Calculated properties

Li5MgSnSb (space group R3m) by r2SCAN+rVV10 → unit-cell volume (hexagonal axes, 24 atoms) 441.4 Å³, volume per atom 18.39 Å³
TiCrAs (space group P-62m) by LAK → unit cell volume (9 atoms) 128.2 Å³
terbium arsenide (space group I4/mmm) by SevenNet-l3i5 (machine-learned potential) → cell volume V 100.3 Å³, number of atoms in the cell 4
Cs3Bi7 (space group R3) by PBE → unit cell volume (hexagonal axes, 30 atoms) 1677 Å³, volume per atom 55.90 Å³
SrAu2ZnAl (space group F222) by PET-OMat-S (machine-learned potential) → volume of the conventional unit cell 440.6 Å³, number of atoms in the cell 20
ordered Ge0.5Si0.5O2 (space group I4_1md) by MACE-MPA-0 (machine-learned potential) → unit cell volume 213.1 Å³, number of atoms in the cell 24
Pt2Ag3 (space group R-3m) by r²SCAN → volume of the conventional unit cell (hexagonal axes, 15 atoms) 242.9 Å³
MoPt2Si3 (space group Pmc2_1) by PET-OMat-S (machine-learned potential) → volume of the unit cell 179.9 Å³, number of formula units Z 2